* orthorhombic In4CO4 in Cmc2_1: r²SCAN (remark: doubtful) hole effective mass (harmonic mean over directions) 0.578 mₑ
* monoclinic CaSbO2Cl in P2_1/m: r²SCAN hole effective mass (harmonic mean over directions) 1.224 mₑ
* cubic LiNbPtZn in F-43m: N12 hole effective mass (harmonic mean over directions) 0.251 mₑ, G_Hill 78.79 GPa, aggregate Young's modulus Y (VRH) 202.5 GPa, C11 210.1 GPa, C12 130.8 GPa